DFT results

crystal; symmetry; system; measured; theory; remark; result
Mn5CrO8; C2/m; at 600 kelvin; -; r2SCAN+U; -; "lattice thermal conductivity 6.0 W m⁻¹ K⁻¹; lattice contribution to thermal conductivity in the isotopically pure limit 6.0 W m⁻¹ K⁻¹; polycrystalline lattice thermal conductivity (100 nm grain size) 4.5 W m⁻¹ K⁻¹; thermal diffusivity α (lattice only) 1.7 mm²/s; ρc_v 3.47 MJ/(m³ K); Cv-weighted anharmonic phonon linewidth as % of frequency 3.4"
SiNF; Pmn21; at 300 K; -; r2SCAN+rVV10; -; "κph ∥ a 50 W m⁻¹ K⁻¹; LTC along the b-axis 5.1 W m⁻¹ K⁻¹; c-axis lattice thermal conductivity 38 W m⁻¹ K⁻¹"
LiB(OH)4; Pbca; at 300 K; -; DFT-r2SCAN; -; "lattice thermal conductivity 2.9 W m⁻¹ K⁻¹; lattice contribution to thermal conductivity in the isotopically pure limit 3.0 W m⁻¹ K⁻¹; polycrystalline lattice thermal conductivity (100 nm grain size) 2.4 W m⁻¹ K⁻¹; thermal diffusivity α (lattice only) 1.2 mm²/s; ρc_v 2.48 MJ/(m³ K)"
YWN3; R3c; at 300 kelvin; -; DFT-r2SCAN; -; "κph ∥ a 8.3 W m⁻¹ K⁻¹; LTC along the b-axis 8.3 W m⁻¹ K⁻¹; c-axis lattice thermal conductivity 6.5 W m⁻¹ K⁻¹"
AlB2-type CrB2; P6/mmm; at 300 K; thermal conductivity = 22.3 W/(m K) (AlB2 type), thermal conductivity = 30.98 W/(m K); DFT-r2SCAN; "metallic, and in good metals electrons carry most of the heat; the lattice part leaves out scattering by electrons, so may be too high"; "κph ∥ a 85 W m⁻¹ K⁻¹; LTC along the b-axis 85 W m⁻¹ K⁻¹; c-axis lattice thermal conductivity 74 W m⁻¹ K⁻¹"
Sr2MnTaO6; P21/c; at 300 kelvin; -; r2SCAN+U; -; "lattice thermal conductivity 3.4 W m⁻¹ K⁻¹; lattice contribution to thermal conductivity in the isotopically pure limit 3.4 W m⁻¹ K⁻¹; polycrystalline lattice thermal conductivity (100 nm grain size) 2.9 W m⁻¹ K⁻¹; thermal diffusivity α (lattice only) 1.3 mm²/s; ρc_v 2.66 MJ/(m³ K); Cv-weighted anharmonic phonon linewidth as % of frequency 2.8"
SrAlIO6; P-31c; at 600 K; -; DFT-r2SCAN; -; "κph ∥ a 5.1 W m⁻¹ K⁻¹; LTC along the b-axis 5.1 W m⁻¹ K⁻¹; c-axis lattice thermal conductivity 2.6 W m⁻¹ K⁻¹"
α-MgH2; P42/mnm; at 600 kelvin; -; DFT-r2SCAN; -; "κph ∥ a 13 W m⁻¹ K⁻¹; LTC along the b-axis 13 W m⁻¹ K⁻¹; c-axis lattice thermal conductivity 20 W m⁻¹ K⁻¹"
Ba2Ge2Se5; Pnma; at 600 kelvin; -; r2SCAN+rVV10; -; "lattice thermal conductivity 0.55 W m⁻¹ K⁻¹; lattice contribution to thermal conductivity in the isotopically pure limit 0.56 W m⁻¹ K⁻¹; polycrystalline lattice thermal conductivity (100 nm grain size) 0.49 W m⁻¹ K⁻¹; thermal diffusivity α (lattice only) 0.40 mm²/s; ρc_v 1.39 MJ/(m³ K); Cv-weighted anharmonic phonon linewidth as % of frequency 4.7"
Cu9SbAs2S12; I-42m; at 300 kelvin; -; DFT-r2SCAN; -; "lattice thermal conductivity 4.7 W m⁻¹ K⁻¹; lattice contribution to thermal conductivity in the isotopically pure limit 4.7 W m⁻¹ K⁻¹; polycrystalline lattice thermal conductivity (100 nm grain size) 2.6 W m⁻¹ K⁻¹; thermal diffusivity α (lattice only) 2.3 mm²/s; ρc_v 2.05 MJ/(m³ K); Cv-weighted anharmonic phonon linewidth as % of frequency 3.1"
ZnFeP2O7; P-1; at 300 K; -; r2SCAN+U; -; "κph ∥ a 2.0 W m⁻¹ K⁻¹; LTC along the b-axis 2.9 W m⁻¹ K⁻¹; c-axis lattice thermal conductivity 2.4 W m⁻¹ K⁻¹"
CuNb(PO4)2; P21/m; at 600 kelvin; -; DFT-r2SCAN; -; "κph ∥ a 1.7 W m⁻¹ K⁻¹; LTC along the b-axis 2.1 W m⁻¹ K⁻¹; c-axis lattice thermal conductivity 1.7 W m⁻¹ K⁻¹"
ordered Hf0.5Zr0.5S2; C2/m; at 300 kelvin; -; r2SCAN+rVV10; -; "κph ∥ a 1.7 W m⁻¹ K⁻¹; LTC along the b-axis 13 W m⁻¹ K⁻¹; c-axis lattice thermal conductivity 11 W m⁻¹ K⁻¹"
Ga(IO3)3; P63; at 600 kelvin; -; DFT-r2SCAN; -; "lattice thermal conductivity 1.1 W m⁻¹ K⁻¹; lattice contribution to thermal conductivity in the isotopically pure limit 1.1 W m⁻¹ K⁻¹; polycrystalline lattice thermal conductivity (100 nm grain size) 1.0 W m⁻¹ K⁻¹; thermal diffusivity α (lattice only) 0.43 mm²/s; ρc_v 2.59 MJ/(m³ K); Cv-weighted anharmonic phonon linewidth as % of frequency 5.4"
ilmenite-type LiAsO3; R-3; at 600 kelvin; -; DFT-r2SCAN; -; "κph ∥ a 12 W m⁻¹ K⁻¹; LTC along the b-axis 12 W m⁻¹ K⁻¹; c-axis lattice thermal conductivity 3.4 W m⁻¹ K⁻¹"
HfTiSnO6; P42nm; at 300 K; -; DFT-r2SCAN; -; "κph ∥ a 8.1 W m⁻¹ K⁻¹; LTC along the b-axis 8.1 W m⁻¹ K⁻¹; c-axis lattice thermal conductivity 8.2 W m⁻¹ K⁻¹"
BaAu2SnSe3S; P1; at 300 kelvin; -; r2SCAN+rVV10; -; "lattice thermal conductivity 0.81 W m⁻¹ K⁻¹; lattice contribution to thermal conductivity in the isotopically pure limit 0.81 W m⁻¹ K⁻¹; polycrystalline lattice thermal conductivity (100 nm grain size) 0.65 W m⁻¹ K⁻¹; thermal diffusivity α (lattice only) 0.57 mm²/s; ρc_v 1.41 MJ/(m³ K); Cv-weighted anharmonic phonon linewidth as % of frequency 3.9"
SbOSe; C2; at 600 K; -; r2SCAN+rVV10; -; "κph ∥ a 1.0 W m⁻¹ K⁻¹; LTC along the b-axis 1.5 W m⁻¹ K⁻¹; c-axis lattice thermal conductivity 0.62 W m⁻¹ K⁻¹"
TmPS; Pnma; at 600 K; -; DFT-r2SCAN; -; "κph ∥ a 3.8 W m⁻¹ K⁻¹; LTC along the b-axis 4.0 W m⁻¹ K⁻¹; c-axis lattice thermal conductivity 1.5 W m⁻¹ K⁻¹"
kagome-staircase Ni3V2O8; -; at 300 kelvin; -; r2SCAN+U; -; "lattice thermal conductivity 12 W m⁻¹ K⁻¹; lattice contribution to thermal conductivity in the isotopically pure limit 12 W m⁻¹ K⁻¹; polycrystalline lattice thermal conductivity (100 nm grain size) 6.7 W m⁻¹ K⁻¹; thermal diffusivity α (lattice only) 4.3 mm²/s; ρc_v 2.86 MJ/(m³ K); Cv-weighted anharmonic phonon linewidth as % of frequency 1.4"
BiPdSbO6; P-31c; at 300 kelvin; -; DFT-r2SCAN; -; "lattice thermal conductivity 7.0 W m⁻¹ K⁻¹; lattice contribution to thermal conductivity in the isotopically pure limit 7.1 W m⁻¹ K⁻¹; polycrystalline lattice thermal conductivity (100 nm grain size) 5.0 W m⁻¹ K⁻¹; thermal diffusivity α (lattice only) 2.9 mm²/s; ρc_v 2.39 MJ/(m³ K); Cv-weighted anharmonic phonon linewidth as % of frequency 1.0"
Sr2ZnSbP; P21/m; at 300 kelvin; -; r2SCAN+rVV10; -; "κph ∥ a 1.5 W m⁻¹ K⁻¹; LTC along the b-axis 3.8 W m⁻¹ K⁻¹; c-axis lattice thermal conductivity 1.4 W m⁻¹ K⁻¹"
La3BeVS7; P63; at 300 K; -; DFT-r2SCAN; -; "lattice thermal conductivity 1.7 W m⁻¹ K⁻¹; lattice contribution to thermal conductivity in the isotopically pure limit 1.7 W m⁻¹ K⁻¹; polycrystalline lattice thermal conductivity (100 nm grain size) 1.3 W m⁻¹ K⁻¹; thermal diffusivity α (lattice only) 1.0 mm²/s; ρc_v 1.67 MJ/(m³ K); Cv-weighted anharmonic phonon linewidth as % of frequency 1.9"
BaCa2Se3; P-3m1; at 300 kelvin; -; r2SCAN+rVV10; -; "κph ∥ a 5.2 W m⁻¹ K⁻¹; LTC along the b-axis 5.2 W m⁻¹ K⁻¹; c-axis lattice thermal conductivity 4.6 W m⁻¹ K⁻¹"
Na5OsO6; C2/m; at 300 kelvin; -; DFT-r2SCAN; -; "κph ∥ a 2.6 W m⁻¹ K⁻¹; LTC along the b-axis 2.7 W m⁻¹ K⁻¹; c-axis lattice thermal conductivity 2.6 W m⁻¹ K⁻¹"
Ti2VO4; Fdd2; at 300 kelvin; -; r2SCAN+U; -; "lattice thermal conductivity 10 W m⁻¹ K⁻¹; lattice contribution to thermal conductivity in the isotopically pure limit 10 W m⁻¹ K⁻¹; polycrystalline lattice thermal conductivity (100 nm grain size) 6.6 W m⁻¹ K⁻¹; thermal diffusivity α (lattice only) 3.4 mm²/s; ρc_v 3.00 MJ/(m³ K); Cv-weighted anharmonic phonon linewidth as % of frequency 1.3"
La2CoPtO6; P21/c; at 600 K; -; r2SCAN+U; -; "lattice thermal conductivity 2.5 W m⁻¹ K⁻¹; lattice contribution to thermal conductivity in the isotopically pure limit 2.5 W m⁻¹ K⁻¹; polycrystalline lattice thermal conductivity (100 nm grain size) 2.1 W m⁻¹ K⁻¹; thermal diffusivity α (lattice only) 0.80 mm²/s; ρc_v 3.10 MJ/(m³ K); Cv-weighted anharmonic phonon linewidth as % of frequency 5.3"
Cu2Al3; P-3m1; at 600 kelvin; -; DFT-r2SCAN; "metallic, and in good metals electrons carry most of the heat; by r2SCAN, their part is 110 W/(m K) at 300 K; the lattice part leaves out scattering by electrons, so may be too high"; "lattice thermal conductivity 3.4 W m⁻¹ K⁻¹; lattice contribution to thermal conductivity in the isotopically pure limit 3.4 W m⁻¹ K⁻¹; polycrystalline lattice thermal conductivity (100 nm grain size) 2.8 W m⁻¹ K⁻¹; thermal diffusivity α (lattice only) 1.2 mm²/s; ρc_v 2.77 MJ/(m³ K); Cv-weighted anharmonic phonon linewidth as % of frequency 4.9"
farringtonite Mg3(PO4)2; P21/c; at 300 K; -; DFT-r2SCAN; -; "κph ∥ a 9.6 W m⁻¹ K⁻¹; LTC along the b-axis 5.7 W m⁻¹ K⁻¹; c-axis lattice thermal conductivity 8.9 W m⁻¹ K⁻¹"
GaSiAsSe; P3m1; at 600 kelvin; -; r2SCAN+rVV10; -; "κph ∥ a 17 W m⁻¹ K⁻¹; LTC along the b-axis 17 W m⁻¹ K⁻¹; c-axis lattice thermal conductivity 1.1 W m⁻¹ K⁻¹"
K2CoSe2; Ibam; at 300 kelvin; -; r2SCAN+rVV10; -; "lattice thermal conductivity 1.3 W m⁻¹ K⁻¹; lattice contribution to thermal conductivity in the isotopically pure limit 1.3 W m⁻¹ K⁻¹; polycrystalline lattice thermal conductivity (100 nm grain size) 1.0 W m⁻¹ K⁻¹; thermal diffusivity α (lattice only) 0.94 mm²/s; ρc_v 1.42 MJ/(m³ K); Cv-weighted anharmonic phonon linewidth as % of frequency 2.8"
BaMn2P2; I4/mmm; at 600 K; -; DFT-r2SCAN; -; "lattice thermal conductivity 2.6 W m⁻¹ K⁻¹; lattice contribution to thermal conductivity in the isotopically pure limit 2.6 W m⁻¹ K⁻¹; polycrystalline lattice thermal conductivity (100 nm grain size) 2.0 W m⁻¹ K⁻¹; thermal diffusivity α (lattice only) 1.4 mm²/s; ρc_v 1.91 MJ/(m³ K); Cv-weighted anharmonic phonon linewidth as % of frequency 2.4"